Calculated properties

| crystal | space group | system | theory | remark | result |
|---|---|---|---|---|---|
| CrTeS | F-43m | - | r²SCAN | - | CV at 50 K 22.8 J/(mol K); CV at 100 K 43.8 J/(mol K); CV at 200 K 62.7 J/(mol K); CV at 298 K 68.7 J/(mol K); CV at 600 K 73.2 J/(mol K); CV at 1000 K 74.1 J/(mol K) |
| Sr₂GeN₂ | Cmce, no. 64 | - | r2SCAN, quasi-harmonic to first order, at constant pressure, with the electrons' part, if any | - | r2SCAN-calculated heat capacity Cp at 300 K 110.0 J/(mol K) |
| Pt2Cu3Zn8 | C2/m | - | r²SCAN | - | E above hull 109 meV/atom; atomisation energy per atom 2.88 eV/atom; D(EF) 0.29 per eV per atom; unrenormalized Sommerfeld coefficient γ0 9.0 mJ/(mol K²); D_calc 9.56 g/cm^3; DFT+SOC formation energy -0.192 eV/atom |
| SrZnOS | Cmc21 | - | r²SCAN | - | CV at 50 K 22.8 J/(mol K); CV at 100 K 50.8 J/(mol K); CV at 200 K 78.0 J/(mol K); CV at 298 K 88.0 J/(mol K); CV at 600 K 96.4 J/(mol K); CV at 1000 K 98.4 J/(mol K) |
| BaPd₂Pt | R3̄m, no. 166 | - | r²SCAN | - | E above hull 50 meV/atom; atomisation energy per atom 4.53 eV/atom; D(EF) 0.68 per eV per atom; unrenormalized Sommerfeld coefficient γ0 6.44 mJ/(mol K²); D_calc 11.08 g/cm^3; DFT+SOC formation energy -0.535 eV/atom |
| RhCo(110) slab | P4/mmm, no. 123 | 9.2 Å film | PBEsol+DMFT | - | electronic specific heat coefficient 35.28 mJ/(mol K²) |
| Ca₃Ni₃Ge | Cmcm, no. 63 | - | r²SCAN | - | E above hull 93 meV/atom; atomisation energy per atom 3.72 eV/atom; D(EF) 0.73 per eV per atom; unrenormalized Sommerfeld coefficient γ0 12.04 mJ/(mol K²); D_calc 4.46 g/cm^3 |
| amorphous Sn₂₂.₉W₅.₃Zn₅O₆₆.₈ | - | - | r2SCAN+rVV10 | a learned potential made the glass | vibrational entropy at 300 K 2.45 k_B per atom; ZPE 69.2 meV/atom |
| amorphous GeAsSe (atomic ratio Ge:As:Se = 31:14:55) | - | - | r2SCAN+rVV10 | a learned potential made the glass | vibrational entropy at 300 K 4.71 k_B per atom; ZPE 28.2 meV/atom |
| BaSr₂Al₆ | P6/mmm, no. 191 | - | r²SCAN | - | E above hull 37 meV/atom; atomisation energy per atom 3.28 eV/atom; D(EF) 0.48 per eV per atom; unrenormalized Sommerfeld coefficient γ0 10.26 mJ/(mol K²); D_calc 2.97 g/cm^3 |
| Zr₂Ti₃Ir | R3̄m, no. 166 | - | r²SCAN | - | E above hull 0.0 meV/atom; atomisation energy per atom 5.90 eV/atom; D(EF) 1.07 per eV per atom; unrenormalized Sommerfeld coefficient γ0 15.06 mJ/(mol K²); D_calc 7.83 g/cm^3; DFT+SOC formation energy -0.479 eV/atom |
| TiAgAl₂ | P4/mmm, no. 123 | - | PBEsol | - | lowest optical phonon frequency at Γ (imaginary shown as negative) 97.92 cm⁻¹; directionally averaged linear coefficient of thermal expansion (CTE) at 300 K 12.57 ppm/°C; overall Grueneisen parameter (T = 300 K) 1.819; heat capacity Cp at 300 K 94.72 J/(mol K); third-law entropy at 298.15 K 117.68 J/(mol K) |
| Hf2MoPd | Fm-3m | (110) surface, 4.6 Å film | PBEsol+DMFT | - | electronic specific heat coefficient 7.184 mJ/(mol K²) |
| Sc2TiN3 | I4/mmm | - | PBEsol+DMFT | - | electronic specific heat coefficient 3.552 mJ/(mol K²) |
| MnSbS₂ | P2/c, no. 13 | - | r²SCAN | - | E above hull 139 meV/atom; atomisation energy per atom 3.47 eV/atom; D(EF) 0.26 per eV per atom; unrenormalized Sommerfeld coefficient γ0 2.44 mJ/(mol K²); D_calc 4.77 g/cm^3; DFT+SOC formation energy -0.547 eV/atom |
| La₂Ni₃ZnGe₄ | P4̄m2, no. 115 | - | r²SCAN | - | E above hull 7 meV/atom; atomisation energy per atom 4.57 eV/atom; D(EF) 0.43 per eV per atom; unrenormalized Sommerfeld coefficient γ0 10.2 mJ/(mol K²); D_calc 7.66 g/cm^3 |
| TiNbN₂ | P4/mmm, no. 123 | - | r²SCAN | - | E above hull 119 meV/atom; atomisation energy per atom 6.69 eV/atom; D(EF) 0.44 per eV per atom; unrenormalized Sommerfeld coefficient γ0 4.12 mJ/(mol K²); D_calc 6.90 g/cm^3 |
| BaCr₂S₄ | Pmmn, no. 59 | - | r²SCAN | - | CV at 50 K 31.5 J/(mol K); CV at 100 K 83.3 J/(mol K); CV at 200 K 139.3 J/(mol K); CV at 298 K 156.8 J/(mol K); CV at 600 K 170.1 J/(mol K); CV at 1000 K 172.9 J/(mol K) |
| Mg₂ZnBN₃ | P6₃/mmc, no. 194 | - | r²SCAN | - | entropy of lattice vibrations at 50 K 4.9 J/(mol K); entropy of lattice vibrations at 100 K 23.1 J/(mol K); entropy of lattice vibrations at 200 K 70.0 J/(mol K); entropy of lattice vibrations at 298 K 112.7 J/(mol K); entropy of lattice vibrations at 600 K 210.0 J/(mol K); entropy of lattice vibrations at 1000 K 291.9 J/(mol K) |
| Rh₃Co₄Ni | Pm, no. 6 | - | PBEsol+DMFT | - | electronic specific heat coefficient 83.12 mJ/(mol K²) |
| MnSnTeO₆ | P321, no. 150 | - | r2SCAN+U | - | CV at 50 K 20.7 J/(mol K); CV at 100 K 63.9 J/(mol K); CV at 200 K 127.8 J/(mol K); CV at 298 K 165.6 J/(mol K); CV at 600 K 206.1 J/(mol K); CV at 1000 K 217.8 J/(mol K) |
| LiBeVO4 | I-4 | - | r2SCAN, harmonic | - | high-to-low edge ratio of the lowest-lying vibrational band gap at the r2SCAN level (1 if no gap opens) 1.29; r2SCAN ZPE 87.3 meV/atom; lattice vibrational entropy (r2SCAN, T = 298 K) 101.5 J/(mol K) |
| TiMoPt6 | P4/mmm | - | PBEsol+DMFT | - | electronic specific heat coefficient 33.704 mJ/(mol K²) |
| MgAs₂O₆ | P3̄1m, no. 162 | - | r²SCAN | - | entropy of lattice vibrations at 50 K 3.6 J/(mol K); entropy of lattice vibrations at 100 K 19.8 J/(mol K); entropy of lattice vibrations at 200 K 68.4 J/(mol K); entropy of lattice vibrations at 298 K 119.7 J/(mol K); entropy of lattice vibrations at 600 K 244.8 J/(mol K); entropy of lattice vibrations at 1000 K 351.9 J/(mol K) |